Compound & Symmetry & Theory & Magnetic moment [μB/formula unit] \\
\hline
KFeBO4 & C2 & r2SCAN+U & 0.00 \\